DFT results

We ran DFT-r2SCAN on gallium-III (space group I4/mmm) and found that its cell volume V (2 atoms) is 35.70 Å³ and its volume per atom is 17.85 Å³. When La2CoZrO6 (space group P4/mmm) is calculated with PET-OMat-S (machine-learned potential), the volume of the unit cell (10 atoms) is 133.4 Å³. We ran DFT-r2SCAN on RbAuBr3 (space group C2/m) and found that its unit cell volume (Z = 4) is 682.4 Å³ and its volume per atom is 34.12 Å³. We ran DFT-PBE on GeSiO4 (space group C2221) and found that its unit cell volume is 365.3 Å³ and its number of formula units Z is 4. We ran DFT-PBE on La2PtAlSn2 (space group Imm2) and found that its unit cell volume (12 atoms) is 322.7 Å³. We ran DFT-PBEsol on B1 zirconium nitride and found that its volume of the conventional unit cell (Z = 4) is 94.28 Å³. When HfNb2Mo (space group Immm) is calculated with r²SCAN+SOC, the unit cell volume (Z = 2) is 145.8 Å³. When Ni2Cu (space group I4/mmm) is calculated with MEAM (force field), the unit cell volume (Z = 2) is 67.20 Å³. When Pt2Au3Zn4 (space group C2/m) is calculated with DFT-r2SCAN, the volume of the conventional unit cell (18 atoms) is 273.8 Å³. We ran DFT-r2SCAN on Pd6Si (space group Cmcm) and found that its unit cell volume is 413.3 Å³ and its number of atoms in the cell is 28. When cubic calcium zirconate is calculated with DFT-PBEsol, the unit cell volume is 68.83 Å³ and the number of formula units Z is 1. We ran r²SCAN+rVV10+SOC on InGa3Se4 (space group P3m1) and found that its unit-cell volume is 205.2 Å³ and its number of formula units Z is 1. When BaLaAu2Sn2 (space group C2/m) is calculated with BEEF-vdW, the conventional cell volume is 356.4 Å³ and the number of atoms in the cell is 12. We ran PET-OMAD-S (machine-learned potential) on Zr3ScN4 (space group Pm-3m) and found that its unit cell volume is 92.78 Å³ and its number of atoms in the cell is 8. We ran GFN1-xTB (tight binding) on Ge7C (space group Amm2) and found that its volume of the unit cell is 343.4 Å³ and its number of atoms in the cell is 16. We ran PET-MAD-S 1.6 (machine-learned potential) on HfZr3V4Ge4 (space group I4mm) and found that its unit cell volume is 404.0 Å³ and its number of atoms in the cell is 24.